* Ta(110) [Im-3m]/TiN(100) [Fm-3m] junction, coincidence cell 2: r2SCAN+rVV10 ideal work of separation 2.76 J/m2, shortest film–substrate distance 2.22 Å, contact potential difference (CPD) 2.10 eV
* Cu2ZnSiS4(010) [Pmn2_1]/Bi2Te2S(0001) [R-3m] junction: r2SCAN+rVV10 ideal work of separation 0.274 J/m2, shortest film–substrate distance 3.52 Å, interface dipole Δ 0.0583 eV